ScCu3Se3 (R-3, #148); self-consistent phonons (a learned potential corrected by r2SCAN, on DFT's structure as the potential relaxed it when warm); dynamical stabilization temperature (SCPH, r2SCAN-corrected potential): 0.0 K; static-limit frequency of the lowest-lying mode that doubles the unit cell, from SCPH at room temperature with a machine-learned potential corrected to the r2SCAN level: 40 cm⁻¹; lowest static optical phonon frequency at Γ (SCPH, r²SCAN-corrected potential, 300 K): 55 cm⁻¹; static frequency of the softest supercell mode at room temperature from SCPH with an r2SCAN-corrected MLIP: 40 cm⁻¹; vibrational entropy at room temperature from SCPH with an r2SCAN-corrected machine-learning potential: 266.7 J/(mol K); vibrational free energy at room temperature from SCPH with an r2SCAN-corrected potential: -39.0 meV per atom